DFT results

Calculations on Mn3NiLi2O8 in P4332 with r²SCAN+U yield a total spin moment of 7.0 μB per formula unit. With r²SCAN, we obtain for AuCo2Zr3 in P4/mmm a total spin moment of 0.00 μB/formula unit. With r²SCAN, we obtain for CrZr48Si15 in P1 (remark: the magnetic order is undecided) a net moment of 0.00 μB/formula unit. Calculations on TaFeCl8 in Cmcm with r²SCAN+U+rVV10 yield a net magnetic moment of 0.00 μB per formula unit.